Sc4BiTe4 in C2/m was studied in HSE03, where its unit cell volume (Z = 2) equals 507.6 Å³ and its volume per atom equals 28.20 Å³. Within PET-OMat-S (machine-learned potential), Rh3PtGa2 in P-3m1, No. 164 is found to have a volume of the conventional unit cell of 87.04 Å³ and a number of formula units Z of 1.